DFT results

According to DFT (r2SCAN), cubic Y₄RhGa₁₂ (Im3̄m) has an energy above hull of 14 meV/atom, a cohesive energy of 3.96 eV/atom, a states at Fermi level of 0.27 per eV per atom, an unenhanced Sommerfeld coefficient of 11.1 mJ/(mol K²) and a density of 6.86 g/cm³. According to r2SCAN+rVV10, a-Ga₂ZnO₄ (remark: a learned potential made the glass) has a vibrational entropy at 300 K of 2.48 k_B per atom and a zero-point energy of 67.4 meV/atom. According to PBEsol+DMFT, orthorhombic Ti₆HfV₂In₃ (Cmmm) has an electronic heat capacity coefficient γ of 42.97 mJ/(mol K²). According to r2SCAN+rVV10, a-Zr–La–Ti–O (18.8 at.% Zr, 9.4 at.% La, 6.6 at.% Ti and 65.1 at.% O) (remark: a learned potential made the glass) has a vibrational entropy at 300 K of 2.45 k_B per atom and a zero-point energy of 64.9 meV/atom. At the PBEsol+DMFT level, the (10-10) surface of C14 TiZn2 (P63/mmc) (4.3 Å film) shows an electronic heat capacity coefficient γ of 16.827 mJ/(mol K²). At the DFT (r2SCAN) level, Cu4In (I4/m) shows an energy above hull of 40 meV/atom, a cohesive energy of 3.58 eV/atom, a states at Fermi level of 0.29 per eV per atom, an unenhanced Sommerfeld coefficient of 3.45 mJ/(mol K²) and a density of 9.17 g/cm³. According to PBEsol+DMFT, orthorhombic MgHfNi₂ (Cmmm) has an electronic heat capacity coefficient γ of 6.936 mJ/(mol K²). According to DFT (r2SCAN), hexagonal Ti₂In (P6₃/mmc) has an entropy at 298.15 K of 99.48 J/(mol K). According to DFT (r2SCAN), tetragonal V₄Cr₃Pt (P4/mmm) has an energy above hull of 85 meV/atom, a cohesive energy of 4.54 eV/atom, a states at Fermi level of 0.64 per eV per atom, an unenhanced Sommerfeld coefficient of 12.00 mJ/(mol K²), a density of 8.70 g/cm³ and a formation energy with spin-orbit coupling of -0.189 eV/atom. According to DFT (r2SCAN), monoclinic HfPdZn₁₁ (C2/m) has an energy above hull of 31 meV/atom, a cohesive energy of 2.24 eV/atom, a states at Fermi level of 0.25 per eV per atom, an unenhanced Sommerfeld coefficient of 7.5 mJ/(mol K²), a density of 8.77 g/cm³ and a formation energy with spin-orbit coupling of -0.190 eV/atom. At the PBEsol+DMFT level, orthorhombic HfTiW₂Si₄ (Pmmm) shows an electronic heat capacity coefficient γ of 10.824 mJ/(mol K²). At the DFT (r2SCAN) level, L21 Cu₂ZrAl shows a vibrational entropy (50 K) of 13.2 J/(mol K), a vibrational entropy (100 K) of 43.2 J/(mol K), a vibrational entropy (200 K) of 95.6 J/(mol K), a vibrational entropy (298 K) of 131.6 J/(mol K), a vibrational entropy (600 K) of 198.8 J/(mol K) and a vibrational entropy (1000 K) of 249.2 J/(mol K).